Calculated properties

r2SCAN meta-GGA predicts that rhombohedral Mg₃NpO₆ (R-3, #148) has an effective mass of electrons of 25.00 m0.
r2SCAN+rVV10 predicts that orthorhombic Sr₆Br₇Cl₅ (Amm2, #38) has an effective mass of electrons of 0.42 m0.
r2SCAN meta-GGA predicts that monoclinic Ag₂ScAlO₄ (P2/m, #10) (3 + 3 superlattice) has an effective mass of electrons of 0.54 m0.
r2SCAN meta-GGA gives orthorhombic Sm₂UN₄ (Pbam, #55) an effective mass of electrons of 2.70 m0.
r2SCAN+rVV10 gives rhombohedral Rb₃NpPu₃S₈ (R-3m, #166) an effective mass of electrons of 3.60 m0.
r2SCAN+rVV10 gives triclinic C₉H₁₂Cl₂N₄ (P-1, #2) an effective mass of electrons of 8.30 m0.
r2SCAN+rVV10 predicts that Ca3MoO6 (R-3) has an effective mass of electrons of 2.40 m0.
r2SCAN+rVV10 gives monoclinic W₂SeS₃ (Pm, #6) an effective mass of electrons of 0.61 m0.
r2SCAN+U predicts that Nd2Co(SO4)2(TeO3)2 (P-1) has an effective mass of electrons of 17.00 m0.
DFT (PBEsol) gives cubic Be₃HgSe₄ (P-43m, #215) an effective mass of electrons of 0.14 m0.
optB88-vdW predicts that triclinic C₈H₇IO₂Ru (P-1, #2) has an effective mass of electrons of 1.91 m0.
DFT-LDA predicts that orthorhombic Zn₅STe₄ (Imm2, #44) has an effective mass of electrons of 0.10 m0.
r2SCAN+rVV10 predicts that K2BaHgSb2 (Pmc21) has an effective mass of electrons of 0.10 m0.
DFT (PBEsol) gives rhombohedral CrAlCl₆ (R-3, #148) an effective mass of electrons of 2.05 m0.
r2SCAN meta-GGA gives monoclinic Li₃AgZr₂S₆ (C2/m, #12) an effective mass of electrons of 0.81 m0.
r2SCAN meta-GGA gives tetragonal KLiMnS₂ (I-4m2, #119) an effective mass of electrons of 2.50 m0.
GAM gives K2HfBr6 (C2/m) (remark: doubtful) an effective mass of electrons of 1.94 m0.
HSE06 hybrid DFT predicts that monoclinic YCuSnS₃ (P2₁/m, #11) has an effective mass of electrons of 0.78 m0.
r2SCAN meta-GGA gives trigonal LaCu₃S₃ (P-31m, #162) an effective mass of electrons of 0.94 m0.
SCAN gives monoclinic gallium antimonate (C2/m, #12) an effective mass of electrons of 0.25 m0.
r2SCAN meta-GGA predicts that tetragonal BaBe₂N₂ (I4/mcm, #140) has an effective mass of electrons of 0.48 m0.
r2SCAN+rVV10 gives tetragonal YAsOSe₂ (P4/nmm, #129) an effective mass of electrons of 0.12 m0.
WC gives tetragonal BeZn₃S₄ (P-4m2, #115) an effective mass of electrons of 0.22 m0.
r2SCAN+rVV10 gives Tl2PtBr2Cl2 (Pmm2) an effective mass of electrons of 0.69 m0.
r2SCAN+rVV10 predicts that Sc2OBr3 (C2/m) has an effective mass of electrons of 3.10 m0.
r2SCAN+U gives monoclinic Ba₅V₅O₁₄ (C2/m, #12) an effective mass of electrons of 7.30 m0.
HSE03 gives orthorhombic In₂Ga₂As₃Sb (Fmm2, #42) (remark: doubtful: the gap is so narrow that the bands may be inverted) an effective mass of electrons of 0.02 m0.
DFT (PBEsol) gives monoclinic Zn₂Sn₂SbP₃ (C2, #5) (remark: doubtful: the gap is so narrow that the bands may be inverted) an effective mass of electrons of 0.04 m0.
r2SCAN+U predicts that triclinic SrLa₃Ti₄O₁₂ (P1, #1) has an effective mass of electrons of 2.10 m0.
r2SCAN meta-GGA gives orthorhombic LaBiF₆ (Amm2, #38) an effective mass of electrons of 1.20 m0.
r2SCAN+rVV10, without spin-orbit coupling, over all directions gives AgAl3As2Te2 (P-4m2) an effective mass of electrons of 0.42 m0.
HSE06+D3 predicts that monoclinic C₆Cl₄O₂ (P2₁/c, #14) (-0.75% biaxial strain in the (001) plane) (remark: doubtful) has an effective mass of electrons of 4.36 m0.